Simulation summary

We ran rVV10 on WTe2 (tungsten(IV) telluride) (R3m) and found that its unit cell volume (hexagonal axes) is 240.8 Å³, its number of formula units Z is 3 and its volume per atom is 26.76 Å³.
When YIn2Cu3O6 (C2/m) is calculated with DFT-PBEsol, the cell volume is 340.4 Å³ and the number of formula units Z is 2.
When BiInO3 (R3c) is calculated with r²SCAN+rVV10, the unit cell volume (hexagonal axes, 30 atoms) is 427.5 Å³.
We ran r²SCAN+rVV10 on KDyCdTe3 (Cmcm) and found that its unit-cell volume (24 atoms) is 806.9 Å³.